Calculated properties

formula  space group  method  DOS(EF) (with SOC) [per eV per atom]
RbTl₂MnS₄  I-42m, No. 121  r2SCAN+rVV10  0.19
Li₃AmS₃  R-3, No. 148  DFT (r2SCAN)  0.56
Ti4AuGaN2  P-6m2  DFT (r2SCAN)  0.52
Pb₂BiIrO₈  Cmmm, No. 65  DFT (r2SCAN)  0.28